First-principles data

| crystal | symmetry | lab value | theory | G [GPa] | modulus of elasticity [GPa] | Poisson ratio | volumetric mass density [g/cm³] | inverse volume compressibility [GPa] | universal anisotropy index (5G_V/GR + KV/KR − 6) |
|---|---|---|---|---|---|---|---|---|---|
| Bi7Ta3O18 | P1 | Bi7Ta3O18 (phase not stated): density = 9.395 g/cm³ (from XRD lattice parameters) | r²SCAN | 48.5 | 122 | 0.25 | 9.28 | 68.0 | 2.0 |